{"compound": "wolframite-type FeO₄W", "system": "start: r²SCAN+U", "method": "G₀W₀@r²SCAN+U", "bandgap from one-shot GW on top of r2SCAN+U [eV]": 1.66, "smallest same-spin direct gap from G0W0 on top of r²SCAN+U [eV]": 1.69, "conduction band edge spin splitting (G0W0 on r2SCAN+U) [eV]": 0.00, "valence band edge spin splitting (G0W0 on r2SCAN+U) [eV]": 0.00}